* crystalline ZrN in contact with HfSiO4: r2SCAN (remark: a learned potential made the glass) work function of the parted electrode 2.165 eV, unrelaxed work of separation 1.446 J/m²
* Al3Ni on amorphous HfO2: r2SCAN (remark: a learned potential made the glass) work function of the parted electrode 4.15 eV, unrelaxed work of separation 1.76 J/m²
* MnSi on amorphous Al2O3: r2SCAN (remark: a learned potential made the glass) work function of the parted electrode 4.62 eV, unrelaxed work of separation 0.747 J/m²
* Ta3Pt in contact with Al2O3: r2SCAN (remark: a learned potential made the glass) work function of the parted electrode 4.11 eV, unrelaxed work of separation 2.88 J/m²
* Hf3Au in contact with HfO2: r2SCAN (remark: a learned potential made the glass) work function of the parted electrode 3.59 eV, unrelaxed work of separation 3.54 J/m²
* crystalline Mo3Cd on amorphous ZrO2 with 2 O/nm² between them: r2SCAN (remark: a learned potential made the glass) work function of the parted electrode 4.624 eV, unrelaxed work of separation 2.720 J/m²
* HfRu in contact with Al2O3: r2SCAN (remark: a learned potential made the glass) work function of the parted electrode 3.513 eV, unrelaxed work of separation 2.840 J/m²
* largely disordered La3Pt in contact with ZrO2: r2SCAN (remark: a learned potential made the glass) work function of the parted electrode 2.721 eV, unrelaxed work of separation 4.455 J/m²
* largely disordered AgY in contact with Al2O3: r2SCAN (remark: a learned potential made the glass) work function of the parted electrode 3.002 eV, unrelaxed work of separation 3.719 J/m²
* Pd3W in contact with HfSiO4: r2SCAN (remark: a learned potential made the glass) work function of the parted electrode 4.540 eV, unrelaxed work of separation 0.602 J/m²
* crystalline ReRu on amorphous HfO2 with 7 O/nm² between them: r2SCAN (remark: a learned potential made the glass) work function of the parted electrode 5.931 eV, unrelaxed work of separation 1.414 J/m²
* crystalline Hf3ZrN4 in contact with ZrO2, with 4.5 interfacial O atoms per nm²: r2SCAN (remark: a learned potential made the glass) work function of the parted electrode 6.047 eV
* PdZr on amorphous ZrO2: r2SCAN (remark: a learned potential made the glass) work function of the parted electrode 3.58 eV, unrelaxed work of separation 3.65 J/m²
* largely disordered Ru3Ca in contact with ZrO2, with 2 interfacial O atoms per nm²: r2SCAN (remark: a learned potential made the glass) work function of the parted electrode 3.340 eV, unrelaxed work of separation 3.741 J/m²
* crystalline NiW in contact with HfO2, with 2 interfacial O atoms per nm²: r2SCAN (remark: a learned potential made the glass) work function of the parted electrode 4.902 eV, unrelaxed work of separation 3.098 J/m²
* Ta3Ir in contact with HfSiO4: r2SCAN (remark: a learned potential made the glass) work function of the parted electrode 4.051 eV, unrelaxed work of separation 2.216 J/m²